Calculated properties

At the r2SCAN+U+rVV10 level, Na$_3$MoO$_4$ (space group Pmn2$_1$, #31) shows an elastic shear modulus of 18 GPa and an elastic modulus of 48 GPa.

At the DFT-r2SCAN level, CaZn$_3$O$_4$ (space group Amm2, #38) shows an energy separation between the two highest valence bands of 0.00 eV.

According to DFT-r2SCAN, the neutral point defect V$_{\mathrm{C}}$ in strontium thiocyanate (space group C2/c, #15) (C-rich) has a ΔE$_f$ without atomic relaxation of 6.06 eV and a net magnetic moment change Δμ of 2 μ_B.

According to DFT-PBEsol, AcRuCoO$_6$ (space group P312, #149) (-1% biaxial strain in the (10-10) plane) has a magnetic moment per atom of 0.21 μ_B/atom.

According to DFT-r2SCAN, Ca$_3$ZrNb$_2$N$_6$ (space group C2/m, #12) has an incompressibility of 195 GPa.

According to DFT-r2SCAN, triclinic bismuth niobate has an average vibrational frequency of the bismuth atoms of 97 cm-1, an average vibrational frequency of the niobium atoms of 253 cm-1 and an average vibrational frequency of the oxygen atoms of 400 cm-1.

At the DFT-r2SCAN level, Y$_2$NiC$_4$ (space group Ibam, #72) shows a mean atomic volume of 13.0 Å3/atom.

At the MS2 level, spodumene (LiAlSi$_2$O$_6$) shows a computed smallest valence-to-conduction band separation at the same k-point of 6.22 eV.

At the PBEsol+SOC level, Mn$_3$PtN (space group P-4m2, #115) shows a magnetic moment per atom of 0.00 μ_B/atom.

At the DFT-r2SCAN level, Ti$_4$PdCu (space group Cmmm, #65) shows a 44 component of the elastic stiffness tensor in Voigt notation of 82.5 GPa, a 55 component of the elastic stiffness tensor in Voigt notation of 83.9 GPa and a 66 component of the elastic stiffness tensor in Voigt notation of 82.6 GPa.

At the DFT-r2SCAN level, Y$_2$Ni$_3$Ru (space group R-3m, #166) shows a formation energy per atom of -0.34 eV/atom.

At the r2SCAN + SOC level, free holes in La$_2$MgHfO$_6$ (space group P2$_1$/c, #14) shows a thermopower S with 1e+18 carriers/cm³ at 300 K of 697 μV/K, a thermopower S with 1e+19 carriers/cm³ at 300 K of 499 μV/K, a thermopower S with 1e+20 carriers/cm³ at 300 K of 304 μV/K and a thermopower S with 1e+21 carriers/cm³ at 300 K of 136 μV/K.